Compound; Symmetry; Functional; Result
cobalt hydroxychloride; C2/m; r²SCAN+U; "formation energy relative to the convex hull 0.0 meV per atom; ρ_calc 3.46 g cm⁻³"
Rb₃Br₂Cl; Immm; r²SCAN+rVV10; "formation energy relative to the convex hull 8 meV per atom; cohesion energy 3.20 eV/atom; ρ_calc 3.25 g cm⁻³"
TlSrPuCl6; P-31c; r²SCAN+rVV10; "formation energy relative to the convex hull 88 meV per atom; cohesion energy 4.06 eV/atom; ρ_calc 4.15 g cm⁻³; formation energy E_f calculated with spin–orbit coupling (SOC) -2.262 eV/atom"
CH₁₀BN₃; I4₁/amd; r²SCAN+rVV10; "formation energy relative to the convex hull 251 meV per atom; cohesion energy 3.67 eV/atom; ρ_calc 0.99 g cm⁻³"